Computed values

Compound & Symmetry & Functional & Result \\
\hline
CrPbLi₂O₄ & No. 121 & r²SCAN & volume of the unit cell (Z = 2) 193.2 Å³; volume per atom 12.07 Å³ \\
PtInSi & No. 62 & PBEsol & volume of the unit cell 211.1 Å³; number of formula units Z 4 \\